Simulation summary

1. B3 Ga2 In1 P6 (P3m1, No. 156): rev-vdW-DF2 unit-cell volume 200.8 Å³, number of atoms in the cell 12
2. Pt1 Ta5 (C2/m, No. 12): MS-PBEl conventional cell volume 206.4 Å³, number of formula units Z 2
3. B2 cobalt aluminide: PET-MAD-S 1.6 (machine-learned potential) unit cell volume (2 atoms) 22.43 Å³, volume per atom 11.22 Å³
4. O4 Sr3 Zn1 (Cmmm, No. 65): DFT-LDA unit-cell volume 236.7 Å³, number of atoms in the cell 16